Calculated properties

According to r2SCAN, Ag$_{3}$CuLiZn$_{4}$ (Imm2) has a unit cell volume of 264.2 Å³, a number of atoms in the cell of 18 and a volume per atom of 14.68 Å³.

At the BEEF-vdW level, HfSc$_{3}$ (Immm) shows a unit cell volume (8 atoms) of 187.6 Å³ and a volume per atom of 23.45 Å³.